DFT results

B2 RuZr by DFT-r2SCAN => calculated E_g 0.00 eV
Ba3Fe3NbSi2O14 (space group P321) by r²SCAN+U and HSE06 (remark: signs depend on the cell's orientation) => piezoelectric strain constant d11 -7.2 pC/N, piezoelectric strain constant d14 2.7 pC/N